First-principles data

rhombohedral Al₃O₃(PO₄) in R3m, rhombohedral was studied in r2SCAN, where its vibrational entropy (50 K) equals 4 J/(mol K), its vibrational entropy (100 K) equals 23 J/(mol K), its vibrational entropy (200 K) equals 79 J/(mol K), its vibrational entropy (298 K) equals 136 J/(mol K), its vibrational entropy (600 K) equals 280 J/(mol K) and its vibrational entropy (1000 K) equals 407 J/(mol K).

RhSbP in P21/c was studied in r2SCAN, where its vibrational entropy (50 K) equals 4.8 J/(mol K), its vibrational entropy (100 K) equals 21.6 J/(mol K), its vibrational entropy (200 K) equals 55.2 J/(mol K), its vibrational entropy (298 K) equals 80.7 J/(mol K), its vibrational entropy (600 K) equals 129.9 J/(mol K) and its vibrational entropy (1000 K) equals 167.4 J/(mol K).

Within r²SCAN+rVV10, amorphous Sb₄₇Se₅₃ (at.%) (remark: a learned potential made the glass) is found to have a vibrational entropy at 300 K of 5.47 k_B per atom and a zero-point energy of 21.2 meV/atom.

Within PBEsol+DMFT, cubic PdPtGe in F4̄3m, cubic is found to have an electronic heat capacity coefficient γ of 3.402 mJ/(mol K²).

orthorhombic Ba₃Ga₂Ge₃ in Cmcm, orthorhombic was studied in r2SCAN, where its energy above hull equals 61 meV/atom, its cohesive energy equals 3.53 eV/atom, its states at Fermi level equals 0.27 per eV per atom, its unenhanced Sommerfeld coefficient equals 5.04 mJ/(mol K²) and its density equals 5.57 g/cm³.

monoclinic Ba₃Sr₆Mg in P2₁/m, monoclinic was studied in r2SCAN, where its energy above hull equals 34 meV/atom, its cohesive energy equals 1.85 eV/atom, its states at Fermi level equals 0.71 per eV per atom, its unenhanced Sommerfeld coefficient equals 16.6 mJ/(mol K²) and its density equals 2.80 g/cm³.

monoclinic Ni₅RuRh₄ in C2/m, monoclinic was studied in r2SCAN, where its energy above hull equals 57 meV/atom, its cohesive energy equals 5.08 eV/atom, its states at Fermi level equals 1.00 per eV per atom, its unenhanced Sommerfeld coefficient equals 23.6 mJ/(mol K²) and its density equals 10.84 g/cm³.

Within PBEsol, MgH2 in Pnma (remark: doubtful) is found to have a mean linear thermal expansion coefficient at 300 K of 24.69 10⁻⁶/K, a mean Grüneisen parameter at 300 K of 2.003, a heat capacity at constant pressure at 300 K of 37.35 J/(mol K) and an entropy at 298.15 K of 33.03 J/(mol K). Measurements on MgH2 (P42/mnm) find a heat capacity of 35.4 J/(mol K) (single crystal, 298 K) and a standard entropy of 31.1 J/(mol K) (single crystal, 298 K).

Within PBEsol+DMFT, orthorhombic TiWIrAl₃ in Amm2, orthorhombic is found to have an electronic heat capacity coefficient γ of 8.136 mJ/(mol K²).

Within r2SCAN, tetragonal Rh₃Zn in I4/mmm, tetragonal is found to have an energy above hull of 16 meV/atom, a cohesive energy of 4.65 eV/atom, a states at Fermi level of 0.65 per eV per atom, an unenhanced Sommerfeld coefficient of 6.12 mJ/(mol K²) and a density of 11.43 g/cm³.

Within r2SCAN, rhombohedral YRhH₆ in R3̄m, rhombohedral is found to have an entropy at 298.15 K of 106.72 J/(mol K).

Within r2SCAN, orthorhombic NiPd₃Te₂ in Ibam, orthorhombic is found to have an energy above hull of 115 meV/atom, a cohesive energy of 3.80 eV/atom, a states at Fermi level of 0.67 per eV per atom, an unenhanced Sommerfeld coefficient of 9.42 mJ/(mol K²), a density of 9.71 g/cm³ and a formation energy with spin-orbit coupling of -0.204 eV/atom.

orthorhombic Y₂Ru₂Al in Immm, orthorhombic was studied in r2SCAN, where its energy above hull equals 0.0 meV/atom, its cohesive energy equals 5.39 eV/atom, its states at Fermi level equals 0.68 per eV per atom, its unenhanced Sommerfeld coefficient equals 8.05 mJ/(mol K²) and its density equals 6.75 g/cm³.

CaPtSbO6 in P-31c was studied in r2SCAN, where its vibrational entropy (50 K) equals 12.6 J/(mol K), its vibrational entropy (100 K) equals 43.2 J/(mol K), its vibrational entropy (200 K) equals 111.6 J/(mol K), its vibrational entropy (298 K) equals 171.9 J/(mol K), its vibrational entropy (600 K) equals 306.0 J/(mol K) and its vibrational entropy (1000 K) equals 414.9 J/(mol K).

cubic Zr₄Rh₇Si₆ in Im3̄m, cubic was studied in r2SCAN, where its energy above hull equals 7 meV/atom, its cohesive energy equals 6.30 eV/atom, its states at Fermi level equals 0.32 per eV per atom, its unenhanced Sommerfeld coefficient equals 12.8 mJ/(mol K²) and its density equals 8.03 g/cm³.

Within r2SCAN, tetragonal Sr₂CaAu₄Zn₃ in P4̄m2, tetragonal is found to have an energy above hull of 71 meV/atom, a cohesive energy of 2.96 eV/atom, a states at Fermi level of 0.47 per eV per atom, an unenhanced Sommerfeld coefficient of 11.2 mJ/(mol K²), a density of 8.60 g/cm³ and a formation energy with spin-orbit coupling of -0.585 eV/atom.